Simulation summary

LaMg2InGe (I4mm) by DFT-r2SCAN → mean Bader atomic volume of lanthanum 26.1 Å3, mean Bader atomic volume of magnesium 7.7 Å3, mean Bader atomic volume of indium 42.3 Å3, mean Bader atomic volume of germanium 38.3 Å3
Ba₄Au₂Zn (No. 8) by DFT-r2SCAN → net spin moment with SOC 0.12 μB per formula unit
CsKPdH₂ (No. 107) by DFT-PBEsol → cell volume per atom 23.1 Å³/atom
C6H10BaNiO11 (Cc) by r2SCAN+U+rVV10 → site-projected magnetic moment of Ni 1.71 μB
C₄H₁₄Br₄N₂Pb (No. 2) by r2SCAN+rVV10 → energy above hull (E_hull) 49 meV/atom, cohesive energy per atom 3.73 eV atom⁻¹, crystallographic density D_x 3.17 g/cm³, DFT+SOC formation energy -0.431 eV atom⁻¹
Ti₂C(110) (Fd3̄m) deposited on NaH(100) (Fm3̄m) by r2SCAN+rVV10 with HSE06 band edges (remark: this method failed a lab check: a barrier's change between two metals on one substrate) → n-type barrier height 2.35 eV, p-type barrier height 2.55 eV
Ca₂MgAg₃ (No. 194) by DFT-r2SCAN → formation energy per atom -0.25 eV atom⁻¹
ordered K₀.₅Li₀.₅I (No. 63) by r2SCAN+rVV10 → size of the Li NMR quadrupolar coupling C_Q 0.035 MHz, highest pure quadrupole resonance frequency of lithium 0.020 MHz